{"formula": "AcHI2", "sg": "R3m", "xc": "r²SCAN", "r²SCAN energy gap without spin-orbit interaction [eV]": 3.98}
{"formula": "KBaBi", "sg": "P6_3/mmc", "xc": "r²SCAN", "r²SCAN energy gap without spin-orbit interaction [eV]": 0.41}
{"formula": "Ag3TaF8", "sg": "C2/c", "xc": "r²SCAN", "r²SCAN energy gap without spin-orbit interaction [eV]": 2.67}
{"formula": "RaPbI4", "sg": "C2/m", "xc": "r²SCAN", "r²SCAN energy gap without spin-orbit interaction [eV]": 2.95}
{"formula": "Zn2WO4", "sg": "C2/c", "xc": "r²SCAN", "r²SCAN energy gap without spin-orbit interaction [eV]": 1.44}
{"formula": "C6H6O6U", "sg": "Pnnm", "xc": "r²SCAN", "r²SCAN energy gap without spin-orbit interaction [eV]": 2.64}
{"formula": "BaP10", "sg": "Cmc2_1", "xc": "r²SCAN", "r²SCAN energy gap without spin-orbit interaction [eV]": 1.47}
{"formula": "C14H20N6O8S2Zn", "sg": "P-1", "xc": "r²SCAN", "r²SCAN energy gap without spin-orbit interaction [eV]": 2.15}
{"formula": "C15H13N3O2S", "sg": "P-1", "xc": "r²SCAN", "r²SCAN energy gap without spin-orbit interaction [eV]": 1.72}
{"formula": "SrLaAgTe3", "sg": "C2/m", "xc": "r²SCAN", "r²SCAN energy gap without spin-orbit interaction [eV]": 0.95}
{"formula": "Tl2CaTa2O7", "sg": "C2/m", "xc": "r²SCAN", "r²SCAN energy gap without spin-orbit interaction [eV]": 2.13}
{"formula": "NaAuH2", "sg": "R-3m", "xc": "r²SCAN", "r²SCAN energy gap without spin-orbit interaction [eV]": 2.20}